{"compound": "hafnon (HfSiO4)", "method": "PBEsol+SOC", "unit-cell volume (Z = 4) [Å³]": 258.3}